La3CoAg (space group Pnma); r2SCAN meta-GGA; shortest La–Co distance 2.29 Å; shortest La–Ag distance 3.28 Å
BiInBa2Sb (space group P21/m); r2SCAN+rVV10; shortest In–Sb distance 2.86 Å; shortest In–Bi distance 3.07 Å; shortest Ba–Sb distance 3.48 Å; shortest Ba–In distance 3.49 Å
Ac4IrBr5 (space group Immm); r2SCAN+rVV10; shortest Ac–Ir distance 2.89 Å; shortest Ac–Br distance 3.19 Å
SnIr2Ca8 (space group C2); r2SCAN meta-GGA; shortest Ca–Ir distance 2.87 Å; shortest Ca–Sn distance 3.14 Å
orthorhombic perovskite barium hafnium sulfide; r2SCAN meta-GGA; shortest Hf–S distance 2.52 Å; shortest Ba–S distance 3.17 Å
TlSrGaF6 (space group P312); r2SCAN meta-GGA; shortest Ga–F distance 1.90 Å; shortest Sr–F distance 2.41 Å; shortest Tl–F distance 2.81 Å
Zn2Au5Pd4 (space group P2/m); r2SCAN meta-GGA; shortest Pd–Zn distance 2.58 Å; shortest Au–Zn distance 2.61 Å; d_NN(Au–Au) 2.77 Å
ScRh3 (space group P63/mmc); r2SCAN meta-GGA; d_NN(Rh–Rh) 2.72 Å; shortest Sc–Rh distance 2.76 Å
Nb3Rb2F9 (space group C2/m); r2SCAN meta-GGA; shortest Nb–F distance 2.05 Å; shortest Rb–F distance 2.70 Å
CrInNa2O4 (space group P2/m); r2SCAN+U; shortest Cr–O distance 2.05 Å; shortest In–O distance 2.17 Å; shortest Na–O distance 2.34 Å
Mg2Ti7O15 (space group P21/m); r2SCAN+U; shortest Ti–O distance 1.82 Å; shortest Mg–O distance 2.00 Å
Mn5LiI12 (space group C2/m); r2SCAN+U+rVV10; shortest Mn–I distance 2.88 Å; shortest Li–I distance 2.95 Å
Ga2Nb5As (space group I4/mcm); r2SCAN meta-GGA; d_NN(Ga–Ga) 2.47 Å; shortest Nb–Ga distance 2.62 Å; shortest Nb–As distance 2.76 Å
MnYFrTe3 (space group Cmcm); r2SCAN+rVV10; shortest Mn–Te distance 2.69 Å; shortest Y–Te distance 3.09 Å; shortest Fr–Te distance 3.88 Å
Zn3Cu2Ce (space group P6/mmm); r2SCAN meta-GGA; shortest Cu–Zn distance 2.58 Å; shortest Ce–Cu distance 3.00 Å
PdTe5 (space group P2/m); r2SCAN+rVV10; shortest Pd–Te distance 2.70 Å; d_NN(Te–Te) 2.84 Å
Sn2CuPd5 (space group Pbam); r2SCAN meta-GGA; shortest Pd–Cu distance 2.67 Å; shortest Pd–Sn distance 2.74 Å
ZrScBa2S6 (space group P21/c); r2SCAN+rVV10; shortest Sc–S distance 2.52 Å; shortest Zr–S distance 2.52 Å; shortest Ba–S distance 3.22 Å
Rb3PrSm2Te6 (space group C2/m); r2SCAN+rVV10; shortest Sm–Te distance 3.16 Å; shortest Pr–Te distance 3.20 Å; shortest Rb–Te distance 3.60 Å
Rb2Ni2PdS4 (space group Fmmm); r2SCAN meta-GGA; shortest Ni–S distance 2.21 Å; shortest Pd–S distance 2.35 Å; shortest Rb–S distance 3.44 Å
IrPdBr6 (space group C2/m); r2SCAN+rVV10; shortest Ir–Br distance 2.45 Å; shortest Pd–Br distance 2.45 Å
NaCrCO7P (space group P21); r2SCAN+U; shortest C–O distance 1.22 Å; shortest P–O distance 1.53 Å; shortest Cr–O distance 1.82 Å; shortest Na–O distance 2.29 Å
InZn6Au12 (space group R-3); r2SCAN meta-GGA; shortest Au–Zn distance 2.66 Å; shortest Au–In distance 2.96 Å
Ti4SbPN2 (space group P-6m2); r2SCAN meta-GGA; shortest Ti–N distance 2.12 Å; shortest Ti–P distance 2.51 Å; shortest Ti–Sb distance 2.85 Å